DFT results

r²SCAN run on TaNb12Ir3 in Pmmm finished: energy above hull = 6 meV/atom, cohesive energy = 7.02 eV/atom, states at Fermi level = 0.71 per eV per atom, unenhanced Sommerfeld coefficient = 26.9 mJ/(mol K²), density = 11.18 g/cm³, formation energy with spin-orbit coupling = -0.375 eV/atom